Calculated properties

Task: estimate the r2SCAN result for the (100) surface of Sr2Ru3O8 [C2/m] (ending in Sr over 4 O, from the bulk band edges) (remark: The ionisation energy lies outside the usual range, so it may be wrong).
Answer: surface ionization energy 1.78 eV

Q: What does HSE06+SOC give for CB electrons in chalcopyrite ZnGeAs2?
A: The Seebeck coefficient at 600 K (doping 1e+18 per cm³) is -296 μV/K, the Seebeck coefficient at 600 K (doping 1e+19 per cm³) is -192 μV/K and the Seebeck coefficient at 600 K (doping 1e+20 per cm³) is -147 μV/K.

Q: What does r2SCAN+U give for GaVF6 [R-3, rhombohedral]?
A: The volume is 12.0 Å³ per atom.

Task: estimate the r2SCAN+U shifted to the HSE06 gap result for Tl2Ni2TeO6 [C2/m, monoclinic].
Answer: refractive index at long wavelengths 2.33, electronic permittivity 5.43, refractive index at 589 nm 2.52, birefringence at long wavelengths 0.162, birefringence at 589 nm 0.235 and onset of direct absorption at 1 per μm 2.45 eV

Q: What does r2SCAN+U+rVV10 give for RbTiBr3 [P-1, triclinic]?
A: The electron density of states mass is 8.5 m_e, the effective density of conduction states at 300 K is 6.2e+20 per cm³, the distance to the next conduction band of its spin is 0.00 eV, the hole mass is 6.5 m_e, the hole density of states mass is 12 m_e and the effective density of valence states at 300 K is 1e+21 per cm³.

Task: estimate the r2SCAN+rVV10 result for C12H24N2O6S2V [P1, triclinic].
Answer: other spins edge below the valence band top 0.59 eV and other spins edge above the conduction band bottom 0.44 eV

Q: What does r2SCAN give for BaPb2BrF5 [P4/nmm, tetragonal]?
A: The mean electron mass is 0.51 electron masses.

Task: estimate the r2SCAN+rVV10 result for 119Sn Mössbauer spectroscopy of MnSn2Se3 [Pnma, orthorhombic].
Answer: mean isomer shift against CaSnO3 or SnO2 3.63 mm/s

Q: What does r2SCAN+rVV10 give for RbK2TlBr4 [P2/m, monoclinic]?
A: The mean electron mass is 0.64 electron masses.

Q: What does r2SCAN give for the alpha-Al4SiC4(21-30) surface?
A: The surface energy is 1.97 J/m².

Q: What does r2SCAN give for Fe3Pt12Zn [P4/mmm, tetragonal]?
A: The field gradient Vzz (Zn) is 0.50 ×10²¹ V/m², the field gradient's asymmetry (Zn) is 0.21, the quadrupole coupling size (Zn) is 1.47 MHz and the highest NQR line (Zn) is 0.437 MHz.

Q: What does r2SCAN+rVV10 give for C7H12O10PbS [P-1, triclinic]?
A: The energy above hull is 105 meV/atom, the cohesive energy is 4.60 eV/atom, the density is 2.79 g/cm³ and the formation energy with spin-orbit coupling is -0.821 eV/atom.

Q: What does r2SCAN+SOC give for CB electrons in HgCd2Se3 [Cc, monoclinic] (remark: The undoped crystal's own electrons and holes change the coefficient by 10 μV/K or more up to 10¹⁸ per cm³ at 900 K, and the second set's often at heavier doping and lower temperature too. Those values hang on the gap, and on giving electrons and holes the same relaxation time. r2SCAN usually makes a gap too narrow. HSE06 gives these bands a gap of 0.81 eV)?
A: The Seebeck coefficient at 300 K (doping 1e+18 per cm³) is -138 μV/K and the Seebeck coefficient at 300 K (doping 1e+19 per cm³) is -46 μV/K.

Task: estimate the PBEsol+DMFT result for a Ga-on-Si substitution (GaSi) in CsCl-type FeSi (1 in every 16 substituted).
Answer: largest lasting moment of a d shell in the paramagnet 0.068 μB and largest instantaneous moment of a d shell 1.556 μB

Q: What does HSE06 give for AlB3P2As2 [Cmm2, orthorhombic] (cell parameters taken from AlB3P2Sb2)?
A: The lowest optical phonon at the zone centre (negative if imaginary) is 160.7 cm⁻¹.

Q: What does r2SCAN+SOC give for BaNiC2 [Amm2] (remark: The undoped crystal's own electrons and holes change the coefficient by 10 μV/K or more up to 10¹⁸ per cm³ at 300 K, up to 10²⁰ at 600 K and up to 10²⁰ at 900 K, and the second set's often at heavier doping and lower temperature too. Those values, of which some even have their sign reversed, hang on the gap, and on giving electrons and holes the same relaxation time. r2SCAN usually makes a gap too narrow. HSE06 gives these bands a gap of 0.77 eV)?
A: The undoped conductivity over relaxation time (a, 300 K) is 0.0033 ×10¹⁸ per Ω m s, the undoped conductivity over relaxation time (a, 600 K) is 0.28 ×10¹⁸ per Ω m s, the undoped conductivity over relaxation time (a, 900 K) is 1.6 ×10¹⁸ per Ω m s, the undoped conductivity over relaxation time (b, 300 K) is 0.0041 ×10¹⁸ per Ω m s, the undoped conductivity over relaxation time (b, 600 K) is 0.37 ×10¹⁸ per Ω m s and the undoped conductivity over relaxation time (b, 900 K) is 2.2 ×10¹⁸ per Ω m s.

Q: What does N12 give for a sheet of SiP2?
A: The electron affinity is 3.95 eV.

Task: estimate the HISS result for YPd2Al3 [P6/mmm, hexagonal] (+3% (10-10) biaxial strain, out-of-plane dimension fixed).
Answer: lowest optical phonon at the zone centre (negative if imaginary) 114.4 cm⁻¹

Task: estimate the LDA result for neutral Ge on the Sn site (GeSn) in SnGe10Si [P3m1, trigonal] (pure-element reservoirs, 48-atom supercell) (remark: doubtful: it includes the strain energy of another functional's geometry).
Answer: defect formation energy -0.13 eV

Q: What does r2SCAN give for KEuSiS4 [P2_1, monoclinic]?
A: The elastic constant (C44) is 8.5 GPa, the elastic constant (C55) is 11.4 GPa, the elastic constant (C66) is 16.3 GPa, the elastic constant (C15) is -7.5 GPa, the elastic constant (C25) is -0.7 GPa and the elastic constant (C35) is -0.8 GPa.

Q: What does r2SCAN give for LaNiZn4 [P-6m2, hexagonal]?
A: The volume is 16.9 Å³ per atom.

Task: estimate the rMS-RPBEl result for a N-on-O substitution (NO) (next to 2 Hf and 1 W) in Hf2WTiO8 [C2, monoclinic] (1 in every 24 substituted).
Answer: density of states within about 0.4 eV of the Fermi level 0.287 states/eV per atom, spin polarisation near the Fermi level 45.63 %, net spin moment of the cell 3.023 μB and largest spin moment on one atom 1.066 μB

Q: What does r2SCAN give for Sm5Ru2O12 [C2/m, monoclinic]?
A: The energy of formation is -2.95 eV per atom.

Q: What does r2SCAN+rVV10 give for AgMn2SnSe4 [I-42m, tetragonal] (remark: metallic, and in good metals electrons carry most of the heat)?
A: The bulk over shear modulus is 7.37, the longitudinal sound speed is 3.42 km/s, the transverse sound speed is 1.16 km/s, the mean sound speed is 1.32 km/s, the Debye temperature is 131 K and the minimum lattice thermal conductivity is 0.36 W/(m K).

Task: estimate the r2SCAN result for YMg4Pd2 [P4_2/mnm, tetragonal].
Answer: resistivity times mean free path along worst axis 16.8 ×10⁻¹⁶ Ω m²

Q: What does r2SCAN with HSE06 band edges give for an O vacancy (VO) in Ca3MgO4 [Cmmm, orthorhombic] (4h position, fractional coordinates 0.26, 0, 0.5, optimal growth conditions for forming this defect) (remark: further charges may be stable)?
A: The formation energy with Fermi level in mid gap is 0.00 eV.

Task: estimate the r2SCAN result for Cr2RhPt [I-4m2, tetragonal].
Answer: largest spin moment within a sphere 2.92 μB

Q: What does r2SCAN+SOC give for Ti4W5 [I4/mmm, tetragonal]?
A: The volume is 16.1 Å³ per atom.

Q: What does r2SCAN give for GaB4As5 [Cm, monoclinic]?
A: The lowest optical phonon at the zone centre (negative if imaginary) is 90.24 cm⁻¹.

Task: estimate the r2SCAN result for Cs2U3PuO12 [R-3m].
Answer: volume 19.6 Å³ per atom

Q: What does HSEsol give for CsErS2 [R-3m, rhombohedral]?
A: The volume is 27.7 Å³ per atom.

Task: estimate the r2SCAN result for ZnTaNbO6 [P21212].
Answer: electron density of states mass 18 m_e, effective density of conduction states at 300 K 1.9e+21 per cm³, distance to the next conduction band 0.00 eV, hole mass 3.0 m_e, hole density of states mass 8.0 m_e and effective density of valence states at 300 K 5.7e+20 per cm³